| Compound | Space group | Theory | Result |
|---|---|---|---|
| KAu4In2 | I4/mcm | r²SCAN | Au 5d contribution to N(E_F) in states per eV per Au atom 0.065; In 5s contribution to N(E_F) in states per eV per In atom 0.079; In 5p contribution to N(E_F) in states per eV per In atom 0.47 |
| Ba2Rh5Si4 | Fmmm | r²SCAN | Ba 5d contribution to N(E_F) in states per eV per Ba atom 0.50; Rh 4d contribution to N(E_F) in states per eV per Rh atom 0.49; Si 3p contribution to N(E_F) in states per eV per Si atom 0.42 |
| Ta2MnAl3 | R-3m | r²SCAN | Ta 5d contribution to N(E_F) in states per eV per Ta atom 0.70; Mn 3d contribution to N(E_F) in states per eV per Mn atom 0.92; Al 3p contribution to N(E_F) in states per eV per Al atom 0.13 |
| EuMo2Ge2N | P4/mmm | r²SCAN | Eu 5d contribution to N(E_F) in states per eV per Eu atom 0.31; Eu 4f contribution to N(E_F) in states per eV per Eu atom 0.69; Mo 4d contribution to N(E_F) in states per eV per Mo atom 1.04; Ge 4s contribution to N(E_F) in states per eV per Ge atom 0.016; Ge 4p contribution to N(E_F) in states per eV per Ge atom 0.25; N 2p contribution to N(E_F) in states per eV per N atom 0.15 |
| Y3P2Te | P6_3/mmc | r²SCAN+rVV10 | Y 4d contribution to N(E_F) in states per eV per Y atom 0.40; P 3p contribution to N(E_F) in states per eV per P atom 0.037; Te 5s contribution to N(E_F) in states per eV per Te atom 0.003; Te 5p contribution to N(E_F) in states per eV per Te atom 0.037 |
| NbPd4Zn5 | P4/mmm | r²SCAN | Nb 4d contribution to N(E_F) in states per eV per Nb atom 1.01; Pd 4d contribution to N(E_F) in states per eV per Pd atom 0.13; Zn 3d contribution to N(E_F) in states per eV per Zn atom 0.009 |
| BaNi2Sn | R-3m | r²SCAN | Ba 5d contribution to N(E_F) in states per eV per Ba atom 0.49; Ni 3d contribution to N(E_F) in states per eV per Ni atom 0.79; Sn 5s contribution to N(E_F) in states per eV per Sn atom 0.022; Sn 5p contribution to N(E_F) in states per eV per Sn atom 0.58 |
| AlGe | Cmc2_1 | r²SCAN | Al 3p contribution to N(E_F) in states per eV per Al atom 0.068; Ge 4s contribution to N(E_F) in states per eV per Ge atom 0.015; Ge 4p contribution to N(E_F) in states per eV per Ge atom 0.18 |